Simulation summary

Compound	Symmetry	Theory	Result
Fr2TlTaO4	Imm2	r2SCAN+rVV10	unit cell volume 393.9 Å³; number of atoms in the cell 16
Pb4SiGe3	Pm	DFT (PBEsol)	unit cell volume 250.9 Å³; number of formula units Z 1
ZrTiS4	P-3m1	PET-OMAD-S+D3(BJ) (machine-learned potential)	cell volume V 111.8 Å³; number of formula units Z 1
W2HgAs	P4/nmm	r2SCAN+rVV10	unit cell volume (8 atoms) 151.6 Å³
Na8S3	R-3m	DFT (PBEsol)	volume of the conventional unit cell (hexagonal axes) 855.7 Å³; number of formula units Z 3
Pd5P	Cmme	DFT (PBEsol)	unit cell volume (24 atoms) 344.6 Å³; volume per atom 14.36 Å³
TaV2C	P-3m1	r2SCAN meta-GGA	cell volume 51.24 Å³; number of formula units Z 1; volume per atom 12.81 Å³
KCaCO3F	P-6m2	r2SCAN+D3(BJ)-ATM	unit cell volume 98.57 Å³; number of formula units Z 1; volume per atom 14.08 Å³